Calculated properties

PBE run on Y3Sc2InN6 in Cm finished: conventional cell volume = 323.1 Å³, number of formula units Z = 2, volume per atom = 13.46 Å³
PBEsol run on La₆As₂SbBi₂P in C2/m, monoclinic finished: unit-cell volume = 746.7 Å³, number of formula units Z = 2
PBEsol run on LiF in Fm-3m finished: unit-cell volume (8 atoms) = 64.30 Å³, volume per atom = 8.037 Å³
rev-vdW-DF2 run on MgPbS₂ in P-6m2, hexagonal finished: volume of the unit cell = 238.3 Å³, number of atoms in the cell = 8, volume per atom = 29.78 Å³